Simulation summary

## ZrZnAl (P-6m2)
r²SCAN results
plasma frequency: 3.92 eV
rms Fermi velocity: 5.50 ×10⁵ m/s
resistivity times mean free path: 18.0 ×10⁻¹⁶ Ω m²
lowest plasma frequency: 2.81 eV
highest plasma frequency: 5.50 eV
resistivity times mean free path along best axis: 9.58 ×10⁻¹⁶ Ω m²

## Y6CuBi2 (P-62m)
r2SCAN+rVV10 results
plasma frequency: 2.18 eV
rms Fermi velocity: 2.87 ×10⁵ m/s
resistivity times mean free path: 32.2 ×10⁻¹⁶ Ω m²
lowest plasma frequency: 1.53 eV
highest plasma frequency: 3.09 eV
resistivity times mean free path along best axis: 16.2 ×10⁻¹⁶ Ω m²

## AgZnAl2 (No. 160)
r²SCAN results
plasma frequency: 6.93 eV
rms Fermi velocity: 12.2 ×10⁵ m/s
resistivity times mean free path: 13.2 ×10⁻¹⁶ Ω m²
lowest plasma frequency: 6.73 eV
highest plasma frequency: 7.03 eV
resistivity times mean free path along best axis: 13.1 ×10⁻¹⁶ Ω m²

## Ir3Cu (No. 12)
r²SCAN results
plasma frequency: 6.04 eV
rms Fermi velocity: 5.31 ×10⁵ m/s
resistivity times mean free path: 8.13 ×10⁻¹⁶ Ω m²
lowest plasma frequency: 3.30 eV
highest plasma frequency: 7.43 eV
resistivity times mean free path along best axis: 5.68 ×10⁻¹⁶ Ω m²

## Ag3NpF8 (No. 139)
r2SCAN+U results
plasma frequency: 0.88 eV
rms Fermi velocity: 0.80 ×10⁵ m/s
resistivity times mean free path: 54.9 ×10⁻¹⁶ Ω m²
lowest plasma frequency: 0.31 eV
highest plasma frequency: 1.06 eV
resistivity times mean free path along best axis: 38.8 ×10⁻¹⁶ Ω m²

## MnNi4Si (No. 12)
r²SCAN results
plasma frequency: 3.12 eV
rms Fermi velocity: 2.94 ×10⁵ m/s
resistivity times mean free path: 16.3 ×10⁻¹⁶ Ω m²
lowest plasma frequency: 2.32 eV
highest plasma frequency: 3.55 eV
resistivity times mean free path along best axis: 12.7 ×10⁻¹⁶ Ω m²

## Mn3IBr7 (Cm)
r2SCAN+U+rVV10 results
plasma frequency: 0.91 eV
rms Fermi velocity: 1.31 ×10⁵ m/s
resistivity times mean free path: 84.8 ×10⁻¹⁶ Ω m²
lowest plasma frequency: 0.53 eV
highest plasma frequency: 1.17 eV
resistivity times mean free path along best axis: 58.3 ×10⁻¹⁶ Ω m²

## Mg8PdAu2 (No. 71)
r²SCAN results
plasma frequency: 5.96 eV
rms Fermi velocity: 8.75 ×10⁵ m/s
resistivity times mean free path: 12.8 ×10⁻¹⁶ Ω m²
lowest plasma frequency: 5.42 eV
highest plasma frequency: 6.61 eV
resistivity times mean free path along best axis: 11.2 ×10⁻¹⁶ Ω m²

## Ti8PtCu3 (No. 123)
r²SCAN results
plasma frequency: 2.77 eV
rms Fermi velocity: 3.31 ×10⁵ m/s
resistivity times mean free path: 23.1 ×10⁻¹⁶ Ω m²
lowest plasma frequency: 1.81 eV
highest plasma frequency: 3.15 eV
resistivity times mean free path along best axis: 17.8 ×10⁻¹⁶ Ω m²

## Fe3Pd2 (No. 123)
r²SCAN results
plasma frequency: 6.19 eV
rms Fermi velocity: 5.41 ×10⁵ m/s
resistivity times mean free path: 9.73 ×10⁻¹⁶ Ω m²
lowest plasma frequency: 5.94 eV
highest plasma frequency: 6.32 eV
resistivity times mean free path along best axis: 8.12 ×10⁻¹⁶ Ω m²

## Co4Ni4Ir (No. 139)
r²SCAN results
plasma frequency: 5.49 eV
rms Fermi velocity: 3.53 ×10⁵ m/s
resistivity times mean free path: 8.15 ×10⁻¹⁶ Ω m²
lowest plasma frequency: 5.48 eV
highest plasma frequency: 5.50 eV
resistivity times mean free path along best axis: 7.29 ×10⁻¹⁶ Ω m²

## Ti2WPt (No. 123)
r²SCAN results
plasma frequency: 4.85 eV
rms Fermi velocity: 4.69 ×10⁵ m/s
resistivity times mean free path: 11.1 ×10⁻¹⁶ Ω m²
lowest plasma frequency: 3.16 eV
highest plasma frequency: 5.50 eV
resistivity times mean free path along best axis: 8.81 ×10⁻¹⁶ Ω m²

## Ti5B2P (I4/mcm)
r²SCAN results
plasma frequency: 1.79 eV
rms Fermi velocity: 1.60 ×10⁵ m/s
resistivity times mean free path: 26.7 ×10⁻¹⁶ Ω m²
lowest plasma frequency: 1.50 eV
highest plasma frequency: 1.91 eV
resistivity times mean free path along best axis: 24.6 ×10⁻¹⁶ Ω m²

## Ti3Mn (Cmcm)
r²SCAN results
plasma frequency: 3.13 eV
rms Fermi velocity: 2.84 ×10⁵ m/s
resistivity times mean free path: 15.5 ×10⁻¹⁶ Ω m²
lowest plasma frequency: 3.01 eV
highest plasma frequency: 3.28 eV
resistivity times mean free path along best axis: 13.7 ×10⁻¹⁶ Ω m²

## Y4Cu3In (No. 166)
r²SCAN results
plasma frequency: 3.56 eV
rms Fermi velocity: 4.00 ×10⁵ m/s
resistivity times mean free path: 17.0 ×10⁻¹⁶ Ω m²
lowest plasma frequency: 3.48 eV
highest plasma frequency: 3.72 eV
resistivity times mean free path along best axis: 15.9 ×10⁻¹⁶ Ω m²

## Pd3Tl2S2 (No. 166)
r²SCAN results
plasma frequency: 2.77 eV
rms Fermi velocity: 3.54 ×10⁵ m/s
resistivity times mean free path: 25.7 ×10⁻¹⁶ Ω m²
lowest plasma frequency: 2.60 eV
highest plasma frequency: 2.85 eV
resistivity times mean free path along best axis: 25.5 ×10⁻¹⁶ Ω m²

## BaAu11 (I41/amd)
r²SCAN results
plasma frequency: 4.36 eV
rms Fermi velocity: 7.32 ×10⁵ m/s
resistivity times mean free path: 20.0 ×10⁻¹⁶ Ω m²
lowest plasma frequency: 3.94 eV
highest plasma frequency: 5.11 eV
resistivity times mean free path along best axis: 15.1 ×10⁻¹⁶ Ω m²

## EuCr2As2 (No. 139)
r²SCAN results
plasma frequency: 2.77 eV
rms Fermi velocity: 2.93 ×10⁵ m/s
resistivity times mean free path: 19.8 ×10⁻¹⁶ Ω m²
lowest plasma frequency: 1.99 eV
highest plasma frequency: 3.09 eV
resistivity times mean free path along best axis: 15.9 ×10⁻¹⁶ Ω m²

## Bi2NiCoO6 (No. 14)
r2SCAN+U results
plasma frequency: 1.60 eV
rms Fermi velocity: 1.74 ×10⁵ m/s
resistivity times mean free path: 35.4 ×10⁻¹⁶ Ω m²
lowest plasma frequency: 1.32 eV
highest plasma frequency: 2.00 eV
resistivity times mean free path along best axis: 24.6 ×10⁻¹⁶ Ω m²

## NiPd2Au (R-3m)
r²SCAN results
plasma frequency: 6.31 eV
rms Fermi velocity: 6.77 ×10⁵ m/s
resistivity times mean free path: 9.48 ×10⁻¹⁶ Ω m²
lowest plasma frequency: 5.13 eV
highest plasma frequency: 6.82 eV
resistivity times mean free path along best axis: 7.92 ×10⁻¹⁶ Ω m²

## Ag8ZnAl2 (C2/m)
r²SCAN results
plasma frequency: 6.96 eV
rms Fermi velocity: 11.1 ×10⁵ m/s
resistivity times mean free path: 11.9 ×10⁻¹⁶ Ω m²
lowest plasma frequency: 6.46 eV
highest plasma frequency: 7.21 eV
resistivity times mean free path along best axis: 11.1 ×10⁻¹⁶ Ω m²

## LaMnGa4 (No. 51)
r²SCAN results
plasma frequency: 2.72 eV
rms Fermi velocity: 3.98 ×10⁵ m/s
resistivity times mean free path: 28.2 ×10⁻¹⁶ Ω m²
lowest plasma frequency: 2.12 eV
highest plasma frequency: 3.05 eV
resistivity times mean free path along best axis: 23.6 ×10⁻¹⁶ Ω m²

## La2Pd4CuAl3 (No. 115)
r²SCAN results
plasma frequency: 4.39 eV
rms Fermi velocity: 4.91 ×10⁵ m/s
resistivity times mean free path: 13.0 ×10⁻¹⁶ Ω m²
lowest plasma frequency: 3.03 eV
highest plasma frequency: 4.93 eV
resistivity times mean free path along best axis: 10.1 ×10⁻¹⁶ Ω m²

## Rb2Cu2VTe4 (No. 21)
r2SCAN+rVV10 results
plasma frequency: 1.25 eV
rms Fermi velocity: 2.53 ×10⁵ m/s
resistivity times mean free path: 80.5 ×10⁻¹⁶ Ω m²
lowest plasma frequency: 0.52 eV
highest plasma frequency: 1.54 eV
resistivity times mean free path along best axis: 51.4 ×10⁻¹⁶ Ω m²

## ScTi2In (No. 63)
r²SCAN results
plasma frequency: 2.26 eV
rms Fermi velocity: 2.91 ×10⁵ m/s
resistivity times mean free path: 29.8 ×10⁻¹⁶ Ω m²
lowest plasma frequency: 1.85 eV
highest plasma frequency: 2.45 eV
resistivity times mean free path along best axis: 25.8 ×10⁻¹⁶ Ω m²

## La2Pt3Al4Ge (No. 115)
r²SCAN results
plasma frequency: 3.93 eV
rms Fermi velocity: 4.74 ×10⁵ m/s
resistivity times mean free path: 16.5 ×10⁻¹⁶ Ω m²
lowest plasma frequency: 1.96 eV
highest plasma frequency: 4.61 eV
resistivity times mean free path along best axis: 12.2 ×10⁻¹⁶ Ω m²

## La4PtAu (No. 11)
r²SCAN results
plasma frequency: 2.36 eV
rms Fermi velocity: 2.65 ×10⁵ m/s
resistivity times mean free path: 25.6 ×10⁻¹⁶ Ω m²
lowest plasma frequency: 2.04 eV
highest plasma frequency: 2.65 eV
resistivity times mean free path along best axis: 19.5 ×10⁻¹⁶ Ω m²

## ScMnPd2 (Fm-3m)
r²SCAN results
plasma frequency: 6.66 eV
rms Fermi velocity: 7.27 ×10⁵ m/s
resistivity times mean free path: 8.23 ×10⁻¹⁶ Ω m²
spin polarisation of current: -3 %

## Ca3Mg7Au4 (No. 12)
r²SCAN results
plasma frequency: 4.27 eV
rms Fermi velocity: 5.94 ×10⁵ m/s
resistivity times mean free path: 17.3 ×10⁻¹⁶ Ω m²
lowest plasma frequency: 3.39 eV
highest plasma frequency: 5.29 eV
resistivity times mean free path along best axis: 11.8 ×10⁻¹⁶ Ω m²

## La3Zn4In7 (No. 12)
r²SCAN results
plasma frequency: 3.73 eV
rms Fermi velocity: 5.69 ×10⁵ m/s
resistivity times mean free path: 21.4 ×10⁻¹⁶ Ω m²
lowest plasma frequency: 3.25 eV
highest plasma frequency: 4.09 eV
resistivity times mean free path along best axis: 18.2 ×10⁻¹⁶ Ω m²

## Hf6NbSn2 (P-62m)
r²SCAN results
plasma frequency: 2.35 eV
rms Fermi velocity: 3.16 ×10⁵ m/s
resistivity times mean free path: 30.1 ×10⁻¹⁶ Ω m²
lowest plasma frequency: 1.78 eV
highest plasma frequency: 3.20 eV
resistivity times mean free path along best axis: 16.3 ×10⁻¹⁶ Ω m²

## ScMgZr2 (No. 25)
r²SCAN results
plasma frequency: 2.68 eV
rms Fermi velocity: 2.95 ×10⁵ m/s
resistivity times mean free path: 21.4 ×10⁻¹⁶ Ω m²
lowest plasma frequency: 1.89 eV
highest plasma frequency: 3.60 eV
resistivity times mean free path along best axis: 12.5 ×10⁻¹⁶ Ω m²